{"compound": "Sc5Sn3 on a Ga2AsSb(001) substrate", "method": "r2SCAN with HSE06 band edges", "remark": "this method failed its lab check", "n-type SBH [eV]": -0.06, "p-type SBH [eV]": 0.47}
{"compound": "Fe(110) deposited on KCl(110)", "method": "r2SCAN+rVV10", "metal–substrate distance [Å]": 2.53}
{"compound": "PtMgLa2O6", "space_group": "R-3, No. 148", "method": "HSE06 hybrid DFT", "calculated electronic band gap [eV]": 4.00}
{"compound": "C4H7ONICl", "space_group": "P-1, No. 2", "method": "r2SCAN+rVV10", "E_hull [meV/atom]": 228, "energy of cohesion [eV per atom]": 4.14, "ρ [g/cm3]": 2.35, "energy of formation including the spin-orbit interaction [eV per atom]": -0.297}
{"compound": "Bi2PbPo2S2", "space_group": "R-3m, No. 166", "method": "r2SCAN+rVV10", "phonon contribution to the Helmholtz free energy (T = 50 K) [meV/atom]": 16, "phonon contribution to the Helmholtz free energy (T = 100 K) [meV/atom]": 7, "phonon contribution to the Helmholtz free energy (T = 200 K) [meV/atom]": -26, "phonon contribution to the Helmholtz free energy (T = 298 K) [meV/atom]": -71, "phonon contribution to the Helmholtz free energy (T = 600 K) [meV/atom]": -252, "phonon contribution to the Helmholtz free energy (T = 1000 K) [meV/atom]": -553}
{"compound": "Tc3RbBr10", "space_group": "C2/m, No. 12", "method": "r2SCAN+rVV10", "zz component of the Rb electric-field-gradient tensor in its principal axis system [×10²¹ V/m²]": 3.33, "η of the EFG at Rb": 0.23, "magnitude of e²qQ/h at the Rb site [MHz]": 10.7, "highest pure quadrupole resonance frequency of rubidium [MHz]": 5.42}
{"compound": "ZnTi2N MAX phase", "method": "r2SCAN meta-GGA", "calculated electronic band gap [eV]": 0.00}
{"compound": "Pt2NiGe3", "space_group": "C2/m, No. 12", "method": "r2SCAN meta-GGA", "Ni 3d partial density of states at the Fermi level per eV per Ni atom": 0.44, "Pt 5d partial density of states at the Fermi level per eV per Pt atom": 0.26, "Ge 4s partial density of states at the Fermi level per eV per Ge atom": 0.061, "Ge 4p partial density of states at the Fermi level per eV per Ge atom": 0.34}